monoclinic AgCuF4 [P21/c, no. 14] by r²SCAN => 46 component of the elastic stiffness tensor in Voigt notation -4.2 GPa
tetragonal HfO2(101) covered by hexagonal Co(0001) by r2SCAN+rVV10 (remark: this method failed a lab check: work of separation) => work per unit area to separate the interface into two free surfaces 1.35 J m-2
Rb2Nd2PaS6 [C2/m] by r2SCAN+rVV10 => shortest Pa–S distance 2.74 angstrom, shortest Nd–S distance 2.84 angstrom, shortest Rb–S distance 3.35 angstrom
monoclinic InAlTe2 [Cm, no. 8], -1.5% strain applied along the [100] axis by HSE => average volume per atom 32 Å³ per atom
RbCuCl3 [Pbcn] by r2SCAN+rVV10 => ΔE_hull 16 meV per atom, E_coh per atom 3.22 eV per atom, calculated density 3.44 g/cm^3
RhZnIn2 [P63/mmc] by r²SCAN => ρλ figure of merit along the worst transport axis 29.4 ×10⁻¹⁶ Ω m²
orthorhombic Co4Ni3 [Immm, no. 71] by r2SCAN + SOC => spin-only magnetisation 1.48 T
tetragonal Sr2Au4Ge3Si (001) [P-4m2, no. 115], Sr-terminated, with Au beneath and, on the other side, Ge-terminated, with 2 Au beneath by r²SCAN => average surface energy of the two slab faces 1.10 J m-2, isotropic part of the mean tensile surface stress -0.3 N/m
rhombohedral CaCd2NpO6 [R3, no. 146] by r²SCAN => net spin moment 0.1 μB per atom
CuPt-ordered Ga2AsP by r²SCAN => conduction-band effective mass parallel to the ab plane 0.15 m_0, effective electron mass in the c direction 0.27 m_0
melt-quenched amorphous Ge0.5Si0.06Sb0.14S0.3 by r2SCAN+rVV10 (remark: a learned potential made the glass; this method failed its lab check; its conductivities tend to be low) => thermal conductivity (Allen-Feldman, 300 K) 0.228 W m⁻¹ K⁻¹, thermal diffusivity at room temperature 0.150 mm²/s
Sc3Ni2IrSn3 [P-62m] by r²SCAN => ρλ figure of merit along the worst transport axis 56.1 ×10⁻¹⁶ Ω m²
monoclinic Sr5NpN5 [C2, no. 5] by r²SCAN => interstitial electron count per f.u. 0.39
orthorhombic LaYTe3 [Cmcm, no. 63] by r2SCAN and r2SCAN+rVV10 => high-frequency dielectric constant 9.39, ε_ion 9.47, refractive index 3.07, n_max − n_min 0.092, reflectivity below the band gap 0.258, optical polarizability 29.6 Å³ per formula unit
HgSbF6 [P42/mcm] by r²SCAN => occupation n_2p per F atom 5.6, mean energy of the filled fluorine 2p states measured from the valence band edge -4.94 eV
rhombohedral Sc2Se3 [R-3c, no. 167] by HSE => average volume per atom 24 Å³ per atom